Calculated properties

crystal  space group  method  result
Cs₃TaNb₂O₉  P4mm  DFT (PBEsol)  unit cell volume 265.2 Å³; number of atoms in the cell 15; volume per atom 17.68 Å³
TmZr₆N₈  Fm-3m  r2SCAN meta-GGA  unit cell volume (Z = 4) 765.0 Å³; volume per atom 12.75 Å³
TaVO₅  P2₁/m  DFT (PBE)  unit cell volume 183.9 Å³; number of formula units Z 2; volume per atom 13.14 Å³
KMn₂O₄  P2₁/m  r2SCAN meta-GGA  unit cell volume (14 atoms) 186.6 Å³